* InAsO4 (space group I41/amd): MS0 effective mass of electrons 0.23 m₀